crystal; symmetry; method; remark; result
LiMnGaF6; P321; HSE06; -; magnetic moment 1.67 μB/formula unit
Li3TcO4; Pmmn; r²SCAN; -; magnetic moment 0.00 μB/formula unit
TaMnRh6; P4/mmm; r²SCAN; -; total spin moment 0.00 μB/formula unit
PuPt2Si2; P4/nmm; SOGGA; not the ground state; magnetic moment 5.23 μB per formula unit